With DFT-r2SCAN, we obtain for the orthorhombic CaRu2GeC(100) surface (space group Cmcm) (top layer CaRu2GeC, then CaRu2GeC) a workfunction of 3.98 eV.
Calculations on the (10-11) surface of C14 HfAl2 (space group P63/mmc) (ending in Hf over HfAl) with DFT-r2SCAN yield a workfunction of 3.54 eV.